DFT results

| Crystal | Space group | Functional | Unit cell volume (22 atoms) [Å³] |
|---|---|---|---|
| HgCd3GeTe6 | P-421m | HSE06 | 777.9 |